First-principles data

formula; space group; functional; bulk modulus [GPa]; expt.
Hf7S12; P-1; r2SCAN; 62; -
Al2CO; R-3m; r2SCAN; 204; -
ZnBeAsI; Cc; r2SCAN+rVV10; 45; -
SrFeSn3; I4mm; PET-OMat-S (machine-learned potential); 54; -
HfGe5N8; F-43m; PBEsol; 223; -
MnSiO3; P21/c; vdW-DF2; 68; bulk modulus = 102 GPa (clinopyroxene P21/c)
RhMo3; Pm-3n; PBEsol; 287; -
WMoTeS3; P3m1; r2SCAN+rVV10; 56; -
Zr2Te4O11Cl2; P-1; r2SCAN+rVV10; 40; -
AuCoO2; P6_3/mmc; r2SCAN+U; 213; -
LiScBa2O4; P4/mmm; PBEsol; 80; -
InSeS; Cm; rVV10; 36; -
Sc4AlC2Pb; P-6m2; r2SCAN; 94; -
TaZrC2; I4_1/amd; r2SCAN+rVV10; 288; -
GaCu6Pd12; R-3; r2SCAN; 176; -
Cr2BaO4; Pmmn; r2SCAN+U; 129; -
BiBaSe3; Imma; optB88-vdW; 41; -
Zn3Cd4Cu3Ni2; Amm2; r2SCAN+rVV10; 122; -
IrRhWNb; I-4m2; r2SCAN; 295; -
Ca2RuRhGe2; P-4m2; r2SCAN; 77; -
Sc5GeTe5; C2/m; r2SCAN+rVV10; 60; -
In4AgNi; P4/mmm; HSE06; 66; -
Nb3Ru; Pm-3n; r2SCAN; 219; -
Zr2Mg2Sc; I4/mmm; r2SCAN; 64; -